Calculations on monoclinic Au2La3O (space group C2/c) with r²SCAN yield an electrons per atom (filled shells, O 2p) of 4.6 and a band centre from the Fermi level (filled shells, O 2p) of -5.27 eV.

With r²SCAN, we obtain for monoclinic Ga3Pd4Mg2 (space group C2/m) an electrons per atom (filled shells, Pd 4d) of 9.4, a band centre from the Fermi level (filled shells, Pd 4d) of -3.63 eV, an electrons per atom (filled shells, Ga 4s) of 1.2, a band centre from the Fermi level (filled shells, Ga 4s) of -7.10 eV, an electrons per atom (filled shells, Ga 4p) of 2.5 and a band centre from the Fermi level (filled shells, Ga 4p) of -3.60 eV.

Calculations on CmI2Cl (space group C2/m) with r²SCAN+rVV10 yield an electrons per atom (filled shells, Cm 6d) of 1.8, an electrons per atom (filled shells, Cm 5f) of 7.1, a band centre from the valence band top (filled shells, Cm 5f) of -2.47 eV, an electrons per atom (filled shells, I 5p) of 5.2, a band centre from the valence band top (filled shells, I 5p) of -1.27 eV and an electrons per atom (filled shells, Cl 3p) of 5.3.

With r²SCAN, we obtain for monoclinic AuPtY2 (space group P2_1/m) an electrons per atom (filled shells, Y 4d) of 2.0, a band centre from the Fermi level (filled shells, Y 4d) of -2.55 eV, an electrons per atom (filled shells, Pt 5d) of 9.0, a band centre from the Fermi level (filled shells, Pt 5d) of -3.33 eV, an electrons per atom (filled shells, Au 5d) of 9.6 and a band centre from the Fermi level (filled shells, Au 5d) of -5.32 eV.

Calculations on triclinic C22H28Cd3N2O14P2 (space group P-1) with r²SCAN+rVV10 yield an electrons per atom (filled shells, C 2p) of 2.8, a band centre from the valence band top (filled shells, C 2p) of -4.60 eV, an electrons per atom (filled shells, P 3p) of 1.3, a band centre from the valence band top (filled shells, P 3p) of -4.82 eV, an electrons per atom (filled shells, O 2p) of 4.9 and a band centre from the valence band top (filled shells, O 2p) of -2.64 eV.

With r²SCAN+U, we obtain for monoclinic Mn3Cu3Te2O16 (space group Cm) an electrons per atom (filled shells, Cu 3d) of 9.1, a band centre from the Fermi level (filled shells, Cu 3d) of -4.23 eV, an electrons per atom (filled shells, Mn 3d) of 4.8, a band centre from the Fermi level (filled shells, Mn 3d) of -4.74 eV, an electrons per atom (filled shells, Te 5s) of 0.7 and a band centre from the Fermi level (filled shells, Te 5s) of -10.61 eV.

Calculations on monoclinic C11H14BCoF4 (space group Cc) with r²SCAN+rVV10 yield an electrons per atom (filled shells, Co 3d) of 7.5, a band centre from the valence band top (filled shells, Co 3d) of -0.96 eV, an electrons per atom (filled shells, B 2p) of 0.8, a band centre from the valence band top (filled shells, B 2p) of -6.45 eV, an electrons per atom (filled shells, C 2p) of 2.9 and a band centre from the valence band top (filled shells, C 2p) of -4.39 eV.

Calculations on monoclinic Al2RePa (space group P2_1/m) with r²SCAN yield an electrons per atom (filled shells, Al 3p) of 1.9 and a band centre from the Fermi level (filled shells, Al 3p) of -3.27 eV.